Calculated properties

DFT (r2SCAN) gives CrMoNb₂ (Immm) a magnetic moment per formula unit of 0.00 μB.

DFT (r2SCAN) predicts that CeRuSi3 (I4mm) has a magnetic moment of 0.00 μB per formula unit.

hybrid DFT (HSE06) predicts that Pt₂SeTe (P4₂2₁2) has a total magnetic moment of 0.00 μB/formula unit.

DFT (r2SCAN) gives In₄KNi (Cmcm) a magnetic moment of 0.00 μB/formula unit.

DFT (r2SCAN) gives InNSr₂ (Cmcm) a net moment per formula unit of 0.00 μB.

DFT (r2SCAN) predicts that gamma-AlNaO₂ has a total magnetic moment per formula unit of 0.00 μB.

r2SCAN+rVV10 gives CuK₂NbSe₄ (Fddd) a total spin moment of 0.00 μB/formula unit.

hybrid DFT (HSE06) gives CrPt₃Se₈ (P2/m) (remark: another spin order may be lower) a magnetic moment of 2.57 μB per formula unit.

MS-B86bl predicts that TaTi2 (Fd-3m) (remark: another spin order may be lower) has a magnetic moment of 2.11 μB per formula unit.

r2SCANh gives BaGe₂S₅ (P31m) a total magnetic moment of 0.00 μB per formula unit.

r2SCAN+rVV10 predicts that Au₃CsSe₂ (P-3m1) has a total magnetic moment per formula unit of 0.00 μB.

hybrid DFT (HSE06) gives Ba₅O₆Sr (C2/m) a net moment per formula unit of 0.00 μB.

r2SCAN+rVV10 predicts that BrCu₂GaSe₂ (I-4m2) has a net moment per formula unit of 0.00 μB.

r2SCAN+U gives Al₃CrO₆ (R3) a total magnetic moment per formula unit of 0.00 μB.

DFT (r2SCAN) predicts that BiPd₆Se₂ (I4mm) has a total magnetic moment per formula unit of 0.00 μB.

DFT (r2SCAN) gives TiTaC2 (R-3m) a magnetic moment per formula unit of 0.00 μB.

hybrid DFT (HSE06) gives MoRu (Pm-3m) (remark: another spin order may be lower) a magnetic moment per formula unit of 1.45 μB.

DFT (r2SCAN) gives C₂NZr₈ (C2/m) a magnetic moment per formula unit of 0.00 μB.

DFT (r2SCAN) predicts that YPd (Pm-3m) has a net moment of 0.00 μB/formula unit.

DFT (r2SCAN) gives CaF₃K (Pnma) a magnetic moment per formula unit of 0.00 μB.

DFT (r2SCAN) predicts that Fe₅S₈Ti (R-3m) has a total spin moment per formula unit of 2.23 μB.

DFT (r2SCAN) gives Hf5ZrNb2Mn11 (Pm) (remark: the magnetic order is undecided) a magnetic moment per formula unit of 1.79 μB.

WC predicts that Fe₃Ni₄Pt (Cmmm) (remark: another spin order may be lower) has a total spin moment of 11.60 μB/formula unit.

hybrid DFT (HSE06) predicts that CoFe₆Ni (P4/mmm) (remark: another spin order may be lower) has a magnetic moment per formula unit of 19.46 μB.

DFT (r2SCAN) predicts that AlNiPt₄ (Cmmm) has a total magnetic moment of 1.34 μB per formula unit.

DFT (r2SCAN) gives Co₂O₇Si₂ (C2/c) a net magnetic moment of 0.00 μB/formula unit.

vdW-DF-cx gives Fe₅Hg (Cmmm) (remark: another spin order may be lower) a total spin moment of 12.35 μB/formula unit.

LAK gives Cd₄Mg₄S₅Se₃ (P-4m2) a magnetic moment of 0.00 μB/formula unit.

DFT (PBE) predicts that Cr₃Li₂O₈Se (R-3m) (remark: another spin order may be lower) has a magnetic moment per formula unit of 8.00 μB.

DFT (r2SCAN) predicts that IrLa₆LuY₂ (Cmcm) has a total magnetic moment of 0.95 μB per formula unit.

DFT (r2SCAN) predicts that Ga₄NbO₈ (C2/m) has a magnetic moment of 0.00 μB per formula unit.

DFT (r2SCAN) predicts that La₃N₆Ti₂ (I4/mmm) has a total magnetic moment of 0.00 μB per formula unit.